Calculated properties

At the rev-vdW-DF2 level, VNb2Pt2S10 (P-3m1) (remark: another spin order may be lower) shows a total spin moment of 1.06 μB/formula unit.
At the r2SCAN level, CaMo (P4/nmm) shows a total magnetic moment of 0.00 μB/formula unit.
At the r2SCAN+U level, Fe9Ti3O16 (P-1) shows a total spin moment of 2.00 μB per formula unit.
At the r2SCAN level, C2N2 (Pbca) shows a total spin moment of 0.00 μB per formula unit.